First-principles data

We ran r2SCAN on RuLuSr2O6 in P2_1/c and found that its energy above hull is 0.0 meV/atom, its cohesive energy is 5.87 eV/atom and its density is 6.81 g/cm³.
When CsPbPuS3 in P21/m is calculated with r²SCAN+rVV10, the energy above hull is 54 meV/atom, the cohesive energy is 4.28 eV/atom, the density is 6.14 g/cm³ and the formation energy with spin-orbit coupling is -1.428 eV/atom.
When Mo2CeTlO8 in P-3m1 is calculated with r²SCAN+U, the energy above hull is 44 meV/atom and the density is 4.47 g/cm³.
When PuUBa2S6 in P2_1/c is calculated with r²SCAN+rVV10, the energy above hull is 0.0 meV/atom, the cohesive energy is 5.41 eV/atom, the density is 5.68 g/cm³ and the formation energy with spin-orbit coupling is -2.152 eV/atom.